First-principles data

- BaSeS3 in P2_1/m: r2SCAN+rVV10 electron density-of-states effective mass 0.50 m_0, effective DOS Nc (T = 300 K) 8.8e+18 cm⁻³, energy distance from the lowest conduction band to the next 0.50 eV, effective mass of a hole (m*h) 0.81 m_0, hole density-of-states effective mass 1.6 m_0, 300 K effective density of valence-band states NV 5e+19 cm⁻³
- orthorhombic SiSe2 in Ibam, electron carriers: r2SCAN + SOC 300 K Seebeck coefficient when doped to 1e+18 carriers per cubic centimeter -456 uV/K, 300 K Seebeck coefficient when doped to 1e+19 carriers per cubic centimeter -262 uV/K, 300 K Seebeck coefficient when doped to 1e+20 carriers per cubic centimeter -98 uV/K, 300 K Seebeck coefficient when doped to 1e+21 carriers per cubic centimeter -28 uV/K
- AgZn2BO4 in I-42m: r2SCAN shifted to the HSE06 gap calculated absorption onset energy minus bandgap 1.01 eV, threshold energy for direct absorption of 10 per micrometer 4.32 eV, direct optical absorption coefficient α at λ = 589 nm 0.00 per μm, theoretical maximum power conversion efficiency of a 0.5 μm thick solar cell from direct absorption 1.9 %
- Nb5Se4 (100)/cubic cadmium selenide (110): r2SCAN+rVV10 (remark: this method failed a lab check: work of separation) work of separation per unit area 0.39 J/m^2
- HfAuGa in P-6m2: r2SCAN + SOC (remark: The undoped crystal's own electrons and holes change the coefficient by 10 μV/K or more up to 10²¹ per cm³ at 300 K, up to 10²¹ at 600 K and up to 10²¹ at 900 K, and the second set's often at heavier doping and lower temperature too. Those values, of which some even have their sign reversed, hang on the overlap, and on giving electrons and holes the same relaxation time. HSE06 gives these bands no gap) S (undoped, 300 K) -16 uV/K, S (undoped, 600 K) -17 uV/K, S (undoped, 900 K) -14 uV/K
- (H3O)(HF)3F in P-1: r2SCAN+rVV10 convex hull distance ΔE_hull 0.0 meV/atom, atomisation energy per atom 3.40 eV/atom, ρ_calc 1.84 g/cm³
- C8H24N6NiO4 in P-1: r2SCAN+rVV10 shifted to the HSE06 gap threshold energy for direct absorption of 1 per micrometer 3.93 eV, calculated absorption onset energy minus bandgap 0.30 eV, threshold energy for direct absorption of 10 per micrometer 5.13 eV, direct optical absorption coefficient α at λ = 589 nm 0.00 per μm, theoretical maximum power conversion efficiency of a 0.5 μm thick solar cell from direct absorption 0.2 %
- TiPt2S2Se4 in P3m1, biaxially strained by -1.5% in the (0001) plane: r2SCAN+D3(BJ) V/N 21 Å³/atom
- TlCuHfS3 in Cmcm: r²SCAN V/N 21 Å³/atom
- Lu2TiO5 in Pnma: r²SCAN enthalpy of formation -3.7 eV/atom
- TaVCN in Imm2: PBEsol bulk modulus K 325 GPa
- Nb4W3Mo2 in P-3m1: r2SCAN+SOC V/N 17 Å³/atom